Within HSE06, the (11-20) surface plane of Ti3CrN4 [R-3m] (7.4 Å film) (remark: doubtful: the result may have an error that comes from the set-up or the analysis) is found to have a highest spin moment of any atom of 2.635 μ_B.
Nb3B3C [Cmcm] was studied in r2SCAN, where its maximum phonon energy equals 97 meV.
TlBS3 [P21/c] (at 300 K) was studied in r2SCAN, where its median speed of heat-carrying phonons along the highest-κ direction equals 1.7 km s⁻¹ and its median phonon lifetime (heat-carrying modes, κ_max direction) equals 1.3 ps.
Within HSE06 with spin–orbit coupling, the SiGe (Ge fraction 0.875)/GaPSb (Sb fraction 0.3125) heterojunction, pseudomorphic on Ge(110) (remark: this method failed a lab check: barrier for electrons) is found to have a conduction band discontinuity ΔEc (positive if higher in GaP0.6875Sb0.3125) of 0.374 eV.